Computed values

crystal & space group & theory & result \\
\hline
ordered Mg$_{0.5}$Zn$_{0.5}$O & P-6m2 & PET-MAD-S 1.6 (machine-learned potential) & cell volume V (4 atoms) 44.55 Å³; volume per atom 11.14 Å³ \\
MgBaNa$_2$P$_2$O$_8$ & P-3 & PBE & cell volume V 175.4 Å³; number of formula units Z 1 \\
Pb3ZrSn2O9 & P4/mmm & r2SCAN & cell volume V (Z = 1) 208.1 Å³ \\
Cr$_2$Mo$_3$ & P4/mmm & SevenNet-l3i5 (machine-learned potential) & cell volume V (Z = 2) 141.4 Å³ \\
Pb2ZrSnO6 & I4mm & SevenNet-0 (machine-learned potential) & cell volume V (20 atoms) 292.6 Å³ \\
Al2PON3 & P21/m & r2SCAN & cell volume V 153.3 Å³; number of atoms in the cell 14 \\
ordered W$_{0.5}$Mo$_{0.5}$O$_3$ & P4mm & SevenNet-l3i5 (machine-learned potential) & cell volume V (8 atoms) 116.4 Å³; volume per atom 14.55 Å³ \\
La2TiPt3Si4 & P-4m2 & r2SCAN & cell volume V (Z = 1) 186.3 Å³ \\
MoNb$_2$O$_6$ & P-1 & r2SCAN & cell volume V 196.7 Å³; number of formula units Z 2 \\
CdMgSrSi$_2$ & P4$_2$/mmc & PET-OMat-S (machine-learned potential) & cell volume V 227.2 Å³; number of atoms in the cell 10 \\
ruthenium monosilicide & Pnma & MACE-MPA-0 (machine-learned potential) & cell volume V (8 atoms) 110.5 Å³ \\
Cs2Pd2ThTe4 & C2/m & r2SCAN+rVV10 & cell volume V (18 atoms) 611.5 Å³ \\